Calculated properties

DFT-r2SCAN predicts that hexagonal In₂CoZr₆ (P6̄2m, No. 189) has a unit cell volume of 194.0 Å³ and a number of formula units Z of 1. DFT-PBEsol predicts that tetragonal Sn₄La₂NaKO₁₂ (I4/mmm, No. 139) has a unit cell volume of 532.2 Å³ and a number of formula units Z of 2. vdW-DF2 predicts that tetragonal SnCdSe₂ (P4/mmm, No. 123) has a unit cell volume (4 atoms) of 115.2 Å³. MACE-MPA-0 (machine-learned potential) predicts that orthorhombic PdTiSi₂ (Pmn2₁, No. 31) has a unit cell volume (Z = 2) of 113.8 Å³. SOGGA predicts that trigonal LaMg₂As₂ (P3̄m1, No. 164) has a unit cell volume (5 atoms) of 116.9 Å³. DFT-r2SCAN predicts that tetragonal V₄N₃ (I4/mmm, No. 139) has a unit cell volume of 131.2 Å³ and a number of atoms in the cell of 14. DFT (LDA) predicts that cubic tripotassium bismuthide (Fm3̄m, No. 225) has a unit cell volume of 581.0 Å³ and a number of formula units Z of 4. MS0 gives tetragonal TlNaKPO₄ (I4̄, No. 82) a unit cell volume (16 atoms) of 256.2 Å³. DFT-r2SCAN predicts that tetragonal Na₇CN₂ (P4/mmm, No. 123) has a unit cell volume (10 atoms) of 241.2 Å³. DFT-HSE06 gives Pd5Pt (Cmmm) a unit cell volume (Z = 2) of 179.0 Å³. r2SCAN+U predicts that tetragonal UYBa₂O₆ (I4/m, No. 87) has a unit cell volume of 329.8 Å³ and a number of atoms in the cell of 20. r2SCAN+rVV10 predicts that monoclinic GaCsSb₂ (C2/c, No. 15) has a unit cell volume of 559.7 Å³ and a number of atoms in the cell of 16. MS1 gives monoclinic CuAuK₄As₂ (C2/m, No. 12) a unit cell volume (Z = 2) of 466.0 Å³. MACE-MPA-0 (machine-learned potential) predicts that IrCuAl4 (P4/mmm) has a unit cell volume (Z = 1) of 100.4 Å³. r2SCAN+rVV10 predicts that tetragonal Sn₄Au₃Ba (P4/mmm, No. 123) has a unit cell volume (Z = 1) of 203.5 Å³. RPBE gives TaSi (Fm-3m) a unit cell volume of 138.8 Å³ and a number of formula units Z of 4. DFT-r2SCAN gives orthorhombic Ti₂HfSrBa₂O₉ (Cmmm, No. 65) a unit cell volume of 393.0 Å³, a number of formula units Z of 2 and a volume per atom of 13.10 Å³. r2SCANh gives triclinic NbTi₅Mg₄O₁₆ (P1, No. 1) a unit cell volume of 287.3 Å³ and a number of formula units Z of 1. r2SCAN+rVV10 predicts that monoclinic C₆H₁₀CdCl₄N₂ (P2₁/c, No. 14) has a unit cell volume (Z = 2) of 552.9 Å³ and a volume per atom of 12.02 Å³. DFT-r2SCAN gives cubic NbAg₃S₄ (P4̄3m, No. 215) a unit cell volume of 221.9 Å³ and a number of atoms in the cell of 8. DFT-r2SCAN predicts that rhombohedral Ni₂Co₃Fe₅ (R3̄m, No. 166) has a unit cell volume (hexagonal axes, Z = 3) of 343.2 Å³. MACE-MPA-0+D3(BJ) (machine-learned potential) predicts that triclinic Ga₃AlY₄O₁₂ (P1̄, No. 2) has a unit cell volume (20 atoms) of 219.2 Å³. LAK predicts that tetragonal MnNa₂Ge₂Se₆ (I4/mcm, No. 140) has a unit cell volume of 1237 Å³ and a number of atoms in the cell of 44. mBEEF gives cubic Mn₄TiNb (F4̄3m, No. 216) (remark: doubtful) a unit cell volume of 318.9 Å³ and a number of atoms in the cell of 24. DFT-r2SCAN predicts that cubic Cs₂TeI₆ (cesium hexaiodotellurate) (Fm3̄m, No. 225) has a unit cell volume of 1687 Å³ and a number of formula units Z of 4. PET-OMAD-S (machine-learned potential) gives orthorhombic PtHfSi₂ (Pmn2₁, No. 31) a unit cell volume of 121.7 Å³ and a number of formula units Z of 2. r2SCAN+rVV10 gives monoclinic Rb₁₂GaGe₄VS₁₈ (Cm, No. 8) a unit cell volume (Z = 2) of 2151 Å³. DFT (LDA) predicts that ilmenite-type MgSnO3 (R-3) has a unit cell volume (hexagonal axes) of 331.5 Å³ and a number of atoms in the cell of 30. PET-MAD-S 1.6 (machine-learned potential) gives orthorhombic indium(III) tungstate a unit cell volume (Z = 4) of 1269 Å³. rev-vdW-DF2 predicts that monoclinic MgWO₄ (magnesium tungsten oxide) (C2/c, No. 15) has a unit cell volume of 289.8 Å³ and a number of formula units Z of 4. EAM (force field) gives orthorhombic PtAgCu₄Co₂ (Pmm2, No. 25) a unit cell volume (Z = 1) of 101.3 Å³ and a volume per atom of 12.67 Å³. DFT-HSE06 gives UZn2P2O10 (C2/m) a unit cell volume of 390.0 Å³ and a number of atoms in the cell of 30.